Calculated properties

We ran r2SCAN+rVV10 on YIn₃Se₆ in R3 and found that its volume of the conventional unit cell (hexagonal axes) is 791.1 Å³ and its number of formula units Z is 3.

When TiGa in P4/mmm is calculated with r2SCAN, the volume of the conventional unit cell is 101.9 Å³ and the number of atoms in the cell is 6.

We ran r2SCAN on Li2AuAs in Cmcm and found that its volume of the conventional unit cell (16 atoms) is 281.6 Å³ and its volume per atom is 17.60 Å³.

We ran r2SCAN+U+rVV10 on Cs2NiMnCl6 in P4/mmm and found that its volume of the conventional unit cell (Z = 1) is 249.6 Å³.

We ran r2SCAN on PdSiSb in P2₁/c and found that its volume of the conventional unit cell (12 atoms) is 235.1 Å³.

When Er₄NiBiSb₈ in C2/m is calculated with PBE, the volume of the conventional unit cell (Z = 4) is 1475 Å³.

We ran PET-OMAD-S (machine-learned potential) on Li₂Zn₂PN in P4̄m2 and found that its volume of the conventional unit cell is 73.99 Å³, its number of formula units Z is 1 and its volume per atom is 12.33 Å³.

We ran r2SCAN+D4 on AsP in P3̄m1 and found that its volume of the conventional unit cell is 93.76 Å³, its number of atoms in the cell is 4 and its volume per atom is 23.44 Å³.

We ran r2SCAN+rVV10 on Ba₂CaI₆ in Immm and found that its volume of the conventional unit cell is 791.3 Å³, its number of atoms in the cell is 18 and its volume per atom is 43.96 Å³.

When La2MnGaO6 in R-3 is calculated with r2SCAN, the volume of the conventional unit cell (hexagonal axes) is 357.6 Å³ and the number of atoms in the cell is 30.

We ran PBEsol on BaPb₃Se₄ in Cmmm and found that its volume of the conventional unit cell is 481.1 Å³, its number of formula units Z is 2 and its volume per atom is 30.07 Å³.

When VPdS₂ in R3̄m is calculated with AM05, the volume of the conventional unit cell (hexagonal axes) is 181.5 Å³ and the number of formula units Z is 3.

We ran MACE-MPA-0 (machine-learned potential) on HfZrTiS6 in P3m1 and found that its volume of the conventional unit cell is 158.9 Å³ and its number of formula units Z is 1.

When LaAu2Hg2 in I4/mmm is calculated with r2SCAN, the volume of the conventional unit cell (10 atoms) is 239.4 Å³ and the volume per atom is 23.94 Å³.

When Ga₂B₂P₃Sb in R3m is calculated with PBEsol, the volume of the conventional unit cell (hexagonal axes) is 416.0 Å³ and the number of atoms in the cell is 24.

When InSn in I-4m2 is calculated with LDA, the volume of the conventional unit cell is 103.0 Å³ and the number of atoms in the cell is 4.